r²SCAN gives Sr2H2O2ClBr in P3m1 an absorption edge at α = 10 μm⁻¹ of 6.270 eV, a reflectance at 589 nm of 7.113 %, a 589 nm refractive index of 1.727, an extinction coefficient at 589 nm of 0.000, a 193 nm refractive index of 2.220 and an extinction coefficient at 193 nm of 0.194.

r²SCAN predicts that Al2ScYN4 in I-4m2, No. 119 has an absorption edge at α = 10 μm⁻¹ of 3.019 eV, a reflectance at 589 nm of 24.07 %, a 589 nm refractive index of 2.923, an extinction coefficient at 589 nm of 0.094, a 193 nm refractive index of 2.820 and an extinction coefficient at 193 nm of 1.194.

MVS gives ordered HgSe0.75S0.25 in P-1, No. 2 an absorption edge at α = 10 μm⁻¹ of 3.054 eV, a 589 nm refractive index of 2.934, an extinction coefficient at 589 nm of 0.037, a 193 nm refractive index of 1.557 and an extinction coefficient at 193 nm of 1.974.

r²SCAN gives brookite TiO2 in Pbca an absorption edge at α = 10 μm⁻¹ of 3.343 eV, a reflectance at 589 nm of 21.48 %, a 589 nm refractive index of 2.728, an extinction coefficient at 589 nm of 0.000, a 193 nm refractive index of 2.056 and an extinction coefficient at 193 nm of 1.036. Experiment gives it a refractive index of 2.58 (brookite, single crystal, at 589 nm, natural mineral).

HSE06 predicts that Al4SrBaSe4Te4 in C222, No. 21 has an absorption edge at α = 10 μm⁻¹ of 3.794 eV, a reflectance at 589 nm of 18.09 %, a 589 nm refractive index of 2.480, an extinction coefficient at 589 nm of 0.000, a 193 nm refractive index of 2.237 and an extinction coefficient at 193 nm of 2.093.

r²SCAN gives TiBaAs2O8 in P-3, No. 147 an absorption edge at α = 10 μm⁻¹ of 3.803 eV, a reflectance at 589 nm of 11.54 %, a 589 nm refractive index of 2.029, an extinction coefficient at 589 nm of 0.000, a 193 nm refractive index of 2.177 and an extinction coefficient at 193 nm of 0.771.

HSE06 gives thortveitite-type Sc2Ge2O7 in C2/m (at 6 GPa) an absorption edge at α = 10 μm⁻¹ of 7.111 eV, a reflectance at 589 nm of 7.896 %, a 589 nm refractive index of 1.782, an extinction coefficient at 589 nm of 0.000, a 193 nm refractive index of 2.128 and an extinction coefficient at 193 nm of 0.000. Experiment gives Sc2Ge2O7 (C2/m) at ambient pressure a refractive index of 1.847.

HSE06 gives As4GeS8 in F-43m (at 1.5 GPa) an absorption edge at α = 10 μm⁻¹ of 2.336 eV, a reflectance at 589 nm of 34.71 %, a 589 nm refractive index of 3.866, an extinction coefficient at 589 nm of 0.076, a 193 nm refractive index of 1.756 and an extinction coefficient at 193 nm of 2.014.